First-principles data

Compound; Symmetry; System; Method; Remark; Result
orthorhombic Ca₂CuAl; Amm2, orthorhombic; -; DFT-r2SCAN; -; "shear modulus 13.6 GPa; Young's modulus 36.2 GPa; Poisson ratio 0.33; density 2.69 g/cm³; hydrostatic bulk modulus 35.9 GPa; universal anisotropy index 2.5"
tetragonal Cd₃SnSe₄; I-42m, tetragonal; in the Cd₃ZnSe₄ lattice; PET-OMAD-S (machine-learned potential); -; lowest optical phonon at the zone centre (negative if imaginary) -58.67 cm⁻¹
orthorhombic CuZn₅; Cmmm, orthorhombic; in the AgZn₅ lattice; WC; -; density of states within about 0.2 eV of the Fermi level 0.313 states/eV per atom
tetragonal MgZn₂HgS₄; I-4, tetragonal; -; DFT-PBEsol; -; volume 21 Å³ per atom
monoclinic W₆PCl₁₇; C2, monoclinic; -; r2SCAN+U+rVV10 and PBEsol+U; signs depend on the cell's orientation; "piezoelectric strain coefficient (d14) -0.7 pC/N; piezoelectric strain coefficient (d16) 8.7 pC/N; piezoelectric strain coefficient (d21) 1.1 pC/N; piezoelectric strain coefficient (d22) 3.8 pC/N; piezoelectric strain coefficient (d23) 0.5 pC/N; piezoelectric strain coefficient (d25) 0.0 pC/N"
cubic MgLaYAl; F-43m, cubic; -; MACE-MPA-0 (machine-learned potential); -; lowest optical phonon at the zone centre (negative if imaginary) 120.2 cm⁻¹
YPt₃(100) covered by BaPd(010); -; -; r2SCAN+rVV10; -; "work of separation 2.53 J/m²; shortest distance across 2.75 Å; contact potential -2.99 eV"
monoclinic Li₃Cr₂TiSe₆; C2/m, monoclinic; -; DFT-r2SCAN; -; "mean Bader basin volume (Li) 3.8 Å³; mean Bader basin volume (Cr) 10.7 Å³; mean Bader basin volume (Ti) 10.5 Å³; mean Bader basin volume (Se) 30.4 Å³"